When K4CdAs2 (R-3m) is calculated with r²SCAN, the unit cell volume (hexagonal axes) is 805.8 Å³ and the number of formula units Z is 3.
We ran r2SCAN+rVV10 on ordered ZrGe0.5Si0.5O4 (I-4) and found that its unit-cell volume (24 atoms) is 242.6 Å³.
When AlTaO4 (Cmc21) is calculated with MACE-MPA-0 (machine-learned potential), the volume of the unit cell (24 atoms) is 293.9 Å³.
We ran r²SCAN on Sr3Ga2ZrO8 (P-3m1) and found that its volume of the unit cell is 201.9 Å³, its number of formula units Z is 1 and its volume per atom is 14.42 Å³.
We ran PET-OMAD-S (machine-learned potential) on ordered Cd0.8Hg0.2Se0.4Te0.6 (Imm2) and found that its volume of the conventional unit cell (20 atoms) is 635.4 Å³ and its volume per atom is 31.77 Å³.
We ran r²SCAN on Ag2ZnSiS2Te2 (Cm) and found that its volume of the unit cell (32 atoms) is 794.5 Å³ and its volume per atom is 24.83 Å³.
We ran r2SCAN+rVV10 on ScMg3 (P63/mmc) and found that its unit-cell volume (8 atoms) is 181.4 Å³.
We ran r2SCAN+rVV10 on VCl3·6H2O (R-3c) and found that its volume of the conventional unit cell (hexagonal axes) is 1437 Å³ and its number of formula units Z is 6.
When Sc2RhO5 (R-3m) is calculated with r²SCAN, the volume of the unit cell (hexagonal axes, Z = 3) is 330.5 Å³.
When CsBa2Br5 (I4/mcm) is calculated with PET-OMAD-S (machine-learned potential), the unit cell volume is 1170 Å³ and the number of formula units Z is 4.
We ran Stillinger-Weber (force field) on Cd2HgSe2S (P3m1) and found that its cell volume V is 322.3 Å³, its number of atoms in the cell is 12 and its volume per atom is 26.86 Å³.
When ordered Mg0.25Zn0.5Cd0.25O (Pm) is calculated with r²SCAN, the cell volume (8 atoms) is 103.2 Å³.
When Sc2AlN3 (C2/m) is calculated with MACE-MPA-0 (machine-learned potential), the conventional cell volume (24 atoms) is 254.5 Å³.
We ran MACE-MPA-0 (machine-learned potential) on Co2Pd (I4/mmm) and found that its volume of the unit cell (Z = 2) is 75.58 Å³ and its volume per atom is 12.60 Å³.
When In4Sb2AsP (P-42m) is calculated with PBE+D3(BJ), the conventional cell volume is 249.5 Å³ and the number of formula units Z is 1.
We ran r²SCAN on LuPt (Pm-3m) and found that its volume of the unit cell (2 atoms) is 39.46 Å³.